Computed values

| Compound | Symmetry | System | Method | Result |
|---|---|---|---|---|
| cubic Na$_{2}$Te(111) covered by trigonal MgBr$_{2}$(0001) | - | - | r²SCAN+rVV10 | work of separation (WoS) 0.159 J m⁻²; closest atomic contact across the interface 3.15 Å; interfacial dipole -0.0961 eV |
| SmZnTl | P6$_{3}$/mmc | - | DFT-r2SCAN | C$_{abs}$/V of a small sphere in water (400–700 nm) 16 μm²/μm³; C$_{abs}$/V of a small sphere in water (700–1350 nm) 5.6 μm²/μm³ |
| AuAsSe | Pca2$_{1}$ | holes | HSE06 + spin-orbit coupling | Seebeck coefficient (1e+18 cm⁻³ doping, 300 K) 549 μV K⁻¹; Seebeck coefficient (1e+19 cm⁻³ doping, 300 K) 352 μV K⁻¹; Seebeck coefficient (1e+20 cm⁻³ doping, 300 K) 169 μV K⁻¹; Seebeck coefficient (1e+21 cm⁻³ doping, 300 K) 36 μV K⁻¹ |
| NbTe4 | P4/mcc | (110) surface | r²SCAN+rVV10 | surface energy per unit area 0.32 J m⁻² |
| NaCa$_{2}$VF$_{8}$ | Cmmm | - | r²SCAN+U | Θ$_{CW}$ 0.093 K |
| ordered Cs$_{0.25}$K$_{0.75}$H | I4/mmm | biaxial ε$_{∥}$ = +2.4%, (001) plane | DFT-HSE06 | calculated VBM–CBM gap 3.62 eV |
| LaH2Cl | R-3m | sheet, 2 layers | DFT (LDA) | surface electron affinity 4.22 eV |
| BaGa(BO$_{3}$)F$_{2}$ | P6$_{3}$/m | substitutional nitrogen on the oxygen site | DFT-HSE06 | (−/0) charge transition level above the VBM 3.15 eV; (−/0) charge transition level below the CBM 4.06 eV |